LiMgPdSn-type VFeCoSi was studied in r2SCAN meta-GGA, where its spectral reflectance R(λ) at 450 nm equals 63 %, its spectral reflectance R(λ) at 550 nm equals 63 %, its spectral reflectance R(λ) at 633 nm equals 58 % and its spectral reflectance R(λ) at 650 nm equals 57 %. Within r2SCAN meta-GGA, orthorhombic LaIr2B2 (Fddd) is found to have a spectral reflectance R(λ) at 450 nm of 46 %, a spectral reflectance R(λ) at 550 nm of 39 %, a spectral reflectance R(λ) at 633 nm of 35 % and a spectral reflectance R(λ) at 650 nm of 34 %. Within r2SCAN meta-GGA, orthorhombic Ca3Mg2In2 (Immm) is found to have a spectral reflectance R(λ) at 450 nm of 52 %, a spectral reflectance R(λ) at 550 nm of 69 %, a spectral reflectance R(λ) at 633 nm of 69 % and a spectral reflectance R(λ) at 650 nm of 68 %. Within r2SCAN meta-GGA, hexagonal Hf3Ti2Ge3 (P63/mcm) is found to have a spectral reflectance R(λ) at 450 nm of 53 %, a spectral reflectance R(λ) at 550 nm of 54 %, a spectral reflectance R(λ) at 633 nm of 51 % and a spectral reflectance R(λ) at 650 nm of 50 %. tetragonal Fe5IrPt2 (I4/mmm) was studied in r2SCAN meta-GGA, where its spectral reflectance R(λ) at 450 nm equals 52 %, its spectral reflectance R(λ) at 550 nm equals 56 %, its spectral reflectance R(λ) at 633 nm equals 57 % and its spectral reflectance R(λ) at 650 nm equals 57 %. Within r2SCAN meta-GGA, Ba2Au6AlBi (R-3m) is found to have a spectral reflectance R(λ) at 450 nm of 54 %, a spectral reflectance R(λ) at 550 nm of 58 %, a spectral reflectance R(λ) at 633 nm of 56 % and a spectral reflectance R(λ) at 650 nm of 57 %. Within r2SCAN meta-GGA, orthorhombic AcSnH (Cmcm) is found to have a spectral reflectance R(λ) at 450 nm of 45 %, a spectral reflectance R(λ) at 550 nm of 42 %, a spectral reflectance R(λ) at 633 nm of 43 % and a spectral reflectance R(λ) at 650 nm of 43 %. tetragonal LaY2Mg3 (P4/mmm) was studied in r2SCAN meta-GGA, where its spectral reflectance R(λ) at 450 nm equals 56 %, its spectral reflectance R(λ) at 550 nm equals 55 %, its spectral reflectance R(λ) at 633 nm equals 57 % and its spectral reflectance R(λ) at 650 nm equals 58 %.